Compound, Space group, System, Theory, Remark, Result
Fr3CuCl5, I4/mcm, -, r2SCAN+rVV10, -, valence band edge splitting ΔEv between spin channels 0.18 eV; onset of opposite-spin states above the bottom of the conduction band 4.07 eV
CuInBr4, I-4, -, HSE06, doubtful: two programs disagree under PBEsol, calculated bandgap 2.9 eV
CuMoO4, P21/c, -, HSE06, -, largest absolute integrated magnetization in any Cu atomic sphere 0.76 μ_B
ordered LaNiSb0.5P0.5, P-6m2, -, r2SCAN, -, electronic density of states at the Fermi level N(EF) 0.45 per eV per atom
K2HfCl2I4, C2/m, under uniaxial strain of -2.4% in the [001] direction, SevenNet-0 (machine-learned potential), -, elastic strain energy 1.017 meV atom⁻¹; uniaxial normal stress (compression negative) -0.356 GPa
NpTe2, P4/nmm, -, mBEEF, -, "near-Fermi-level density of states (DOS, window half-width ≈ 0.2 eV) 1.444 states/eV per atom; spin polarization around the Fermi energy 90.04 %; largest single-site spin moment (m_max) 4.023 μ_B"
CsCl-type lanthanum monoantimonide, -, -, LDA, -, "near-Fermi-level density of states (DOS, window half-width ≈ 0.2 eV) 0.849 states/eV per atom; Fermi velocity averaged over the Fermi surface 3.244 10⁵ m/s"
SrAg2SbAs(100), P4/nmm, slab thickness = 4.6 Å, r2SCAN+SOC, doubtful, "near-Fermi-level density of states (DOS, window half-width ≈ 0.2 eV) 0.505 states/eV per atom"
Sr2OIBr, Ima2, -, vdW-DF-cx, -, average volume per atom 29 A^3/atom
TlPaCl5, C2/c, -, r2SCAN+rVV10, -, average volume per atom 30 A^3/atom
TaSnSe4, P-3m1, -, HSE06+D3(BJ), doubtful: it includes the strain energy of another functional's geometry, formation energy per atom -0.6 eV/atom
lanthanum sulphate, C2/c, -, r2SCAN, -, low-frequency dielectric constant 9